Simulation summary

Compound, Symmetry, Case, Theory, Result, experiment
WMoN, I-4m2, in the unit cell of WMoC, DFT (PBEsol), mean nearest-neighbour (NN) spacing 2.093 Å; average distance from the N site to its 6 nearest neighbors 2.122 Å, -
BaSrRu2O6, I4/mmm, "double counting: following, kelvin: 600", "PBEsol+DMFT at 600 K, paramagnetic", DMFT gap in the paramagnetic phase 0.0 eV; m*/m_DFT from DMFT 2.4; Sommerfeld constant per formula unit calculated within DMFT 74.0 mJ/(mol K²); largest long-lived local moment along one axis in paramagnetic DMFT 1.1 μ_B; maximum root-mean-square z component of the instantaneous local moment in DMFT 1.82 μ_B, -
FeZrCl6, C2/c, -, r2SCAN+U+rVV10, density 2.98 g/cc; signed distance to the hull of all other phases (positive above) -4 meV per atom, -
AlGeTe3, P-31m, -, r2SCAN+D4, "mean fractional phonon linewidth ⟨Γ/ω⟩ at room temperature from vdW-corrected r²SCAN 2.5 %; κL,max/κL,min (r2SCAN+vdW, 300 K) 5.5; mean free path above which phonons carry half of the heat at room temperature (Boltzmann transport, r²SCAN) 44.4 nm; lattice contribution to the thermal conductivity at room temperature (directional average, single isotope per element, r2SCAN + BTE) 3.82 W m-1 K-1; lattice thermal conductivity along the most conductive direction at room temperature (dispersion-corrected r2SCAN) 5.2 W m-1 K-1; relative weight of four-phonon processes in the scattering of heat-conducting phonons at room temperature (r2SCAN Boltzmann transport) 5 %", -
BiAlO3, P4mm, -, "r2SCAN, of the electrons alone, at long wavelengths", real part of the refractive index 2.287; double refraction 0.309, -
InI, Pm-3m, -, r2SCAN+rVV10, density 5.57 g/cc; signed distance to the hull of all other phases (positive above) 60 meV per atom; cohesive energy of the solid 2.51 eV/atom, "InI (Cmcm): density = 5.32 g/cm³, cohesive energy = 2.35 eV per atom"
Ga5AlSb6, P1, "substitutional silicon impurity at the gallium site (SiGa) (site 5 of 5), 1 in every 10 substituted", DFT (PBE), a-axis length 4.420 Å; unit-cell parameter b 7.630 Å; unit-cell parameter c 11.62 Å; average distance from the impurity site to the 4 nearest atoms 2.672 Å; relative change in mean atomic volume 0.442 %, -
ScAlGaN3, P3m1, -, DFT (LDA), conduction-band effective mass 0.46 m_0, -